| formula | space group | system | functional | result | measured |
|---|---|---|---|---|---|
| Cs2K2ZnP2 | R-3m | - | HSE06 | lowest ω$_{opt}$(Γ) (< 0 if imaginary) 38.67 cm⁻¹ | - |
| B19 MoIr | - | -1% uniaxial strain along [001] | MACE-MPA-0 (machine-learned potential) | lowest ω$_{opt}$(Γ) (< 0 if imaginary) 104.5 cm⁻¹ | - |
| Ti$_2$CoPb | F-43m, No. 216 | on the lattice of Ti2CoAl | r2SCAN | lowest ω$_{opt}$(Γ) (< 0 if imaginary) 202.0 cm⁻¹ | - |
| HgSe | R3m | - | PBEsol | lowest ω$_{opt}$(Γ) (< 0 if imaginary) 20.44 cm⁻¹; average lattice thermal conductivity at room temperature 1.042 W m⁻¹ K⁻¹; basal-plane (⊥ c) lattice thermal conductivity at room temperature 0.972 W m⁻¹ K⁻¹; c-axis κ$_{lat}$ at room temperature 1.180 W m⁻¹ K⁻¹; average κ$_L$ at room temperature (isotopically pure) 1.044 W m⁻¹ K⁻¹ | HgSe (F-43m): thermal conductivity 1 W/(m K) (300 K, lattice part), thermal conductivity 1 W/(m K) (300 K) |
| Fe$_3$Ge | Fm-3m, No. 225 | +1.2% uniaxial strain along [111] | HSE06 | lowest ω$_{opt}$(Γ) (< 0 if imaginary) 173.9 cm⁻¹ | - |
| B2AsN | P-4m2 | +1.5% biaxial strain in the (001) plane, other dimensions held | PBEsol | lowest ω$_{opt}$(Γ) (< 0 if imaginary) 305.2 cm⁻¹ | - |
| In$_5$P$_2$As$_3$ | I-4m2, No. 119 | on the lattice of In5P2Sb3 | r2SCAN | lowest ω$_{opt}$(Γ) (< 0 if imaginary) 45.97 cm⁻¹ | - |
| Ge$_3$SiO$_8$ | Immm, No. 71 | - | PBEsol | lowest ω$_{opt}$(Γ) (< 0 if imaginary) 165.0 cm⁻¹; average lattice thermal conductivity at room temperature 32.29 W m⁻¹ K⁻¹; average κ$_L$ at room temperature (isotopically pure) 33.65 W m⁻¹ K⁻¹ | - |
| Zr2PdAl3 | R-3m | +3% uniaxial strain along [1-100] | HSE06 | lowest ω$_{opt}$(Γ) (< 0 if imaginary) 110.5 cm⁻¹ | - |
| TiBiS$_2$ | P-6m2, No. 187 | - | HSE06 | lowest ω$_{opt}$(Γ) (< 0 if imaginary) 47.43 cm⁻¹ | - |
| Ag$_2$GeTe$_2$S | Cmc2$_1$, No. 36 | - | GAM | lowest ω$_{opt}$(Γ) (< 0 if imaginary) 19.80 cm⁻¹ | - |
| cinnabar HgTe | - | - | HSE06 | lowest ω$_{opt}$(Γ) (< 0 if imaginary) 16.49 cm⁻¹ | - |
| Cu$_4$AlGaS$_6$ | Cm, No. 8 | +2.4% biaxial strain in the (001) plane, other dimensions held | PET-OMAD-S (machine-learned potential) | lowest ω$_{opt}$(Γ) (< 0 if imaginary) 64.16 cm⁻¹ | - |
| Hf$_3$ZnAl$_3$Si$_2$ | P-62m, No. 189 | - | PBEsol | lowest ω$_{opt}$(Γ) (< 0 if imaginary) 101.3 cm⁻¹; ρ$_{ab}$ (phonon-limited, 300 K) 65.53 μΩ cm; phonon-limited electrical resistivity ρ$_c$ at room temperature 105.2 μΩ cm; λ 0.559; average distance an electron travels between collisions at room temperature 3.334 nm | - |
| MoRu4Co | R3 | -0.8% biaxial strain in the (0001) plane | r2SCAN | lowest ω$_{opt}$(Γ) (< 0 if imaginary) 147.8 cm⁻¹ | - |
| TiAlSe | P4/nmm, No. 129 | - | MACE-MPA-0 (machine-learned potential) | lowest ω$_{opt}$(Γ) (< 0 if imaginary) 121.8 cm⁻¹ | - |
| Hg$_4$S$_3$Se | Pmm2, No. 25 | - | r2SCAN | lowest ω$_{opt}$(Γ) (< 0 if imaginary) 16.20 cm⁻¹ | - |
| Ir$_2$CuZn | P4mm, No. 99 | -0.75% uniaxial strain along [100] | r2SCAN | lowest ω$_{opt}$(Γ) (< 0 if imaginary) 107.7 cm⁻¹ | - |
| CoAg$_5$ | Cmmm, No. 65 | on the lattice of PtAg5 | r2SCAN | lowest ω$_{opt}$(Γ) (< 0 if imaginary) 88.53 cm⁻¹ | - |
| TiZrGe | Pmm2, No. 25 | - | PBEsol | lowest ω$_{opt}$(Γ) (< 0 if imaginary) 107.9 cm⁻¹; λ 0.486; average distance an electron travels between collisions at room temperature 3.901 nm | - |
| Cd$_4$SnGeO$_8$ | C2/m, No. 12 | +1.5% biaxial strain in the (010) plane, other dimensions held | HSE06 | lowest ω$_{opt}$(Γ) (< 0 if imaginary) 61.43 cm⁻¹ | - |
| Ti3Sn2S5Se5 | P3m1 | on the lattice of Hf3Sn2S5Se5 | rVV10 | lowest ω$_{opt}$(Γ) (< 0 if imaginary) -117.0 cm⁻¹ | - |
| Ag$_2$Al | P2$_1$/m, No. 11 | - | r2SCAN | lowest ω$_{opt}$(Γ) (< 0 if imaginary) 57.16 cm⁻¹ | - |
| MgZrCoIn | F-43m, No. 216 | - | optB86b-vdW | lowest ω$_{opt}$(Γ) (< 0 if imaginary) 147.9 cm⁻¹ | - |